Simulation summary

- rhombohedral Ca2Y2Au3 (R-3m): DFT (r2SCAN) partial DOS of Ca 3d states at E_F per eV and Ca atom 0.43, partial DOS of Y 4d states at E_F per eV and Y atom 1.14, partial DOS of Au 5d states at E_F per eV and Au atom 0.054
- orthorhombic LaYGa2 (Amm2): DFT (r2SCAN) partial DOS of La 5d states at E_F per eV and La atom 0.83, partial DOS of La 4f states at E_F per eV and La atom 0.049, partial DOS of Y 4d states at E_F per eV and Y atom 0.75, partial DOS of Ga 4s states at E_F per eV and Ga atom 0.013, partial DOS of Ga 4p states at E_F per eV and Ga atom 0.29
- Co2SbAs (Pmma): DFT (r2SCAN) partial DOS of Co 3d states at E_F per eV and Co atom 0.65, partial DOS of Sb 5s states at E_F per eV and Sb atom 0.021, partial DOS of Sb 5p states at E_F per eV and Sb atom 0.23, partial DOS of As 4s states at E_F per eV and As atom 0.022, partial DOS of As 4p states at E_F per eV and As atom 0.25
- cubic CaYAgIn (F-43m): DFT (r2SCAN) partial DOS of Ca 3d states at E_F per eV and Ca atom 0.39, partial DOS of Y 4d states at E_F per eV and Y atom 0.83, partial DOS of Ag 4d states at E_F per eV and Ag atom 0.068, partial DOS of In 5s states at E_F per eV and In atom 0.014, partial DOS of In 5p states at E_F per eV and In atom 0.70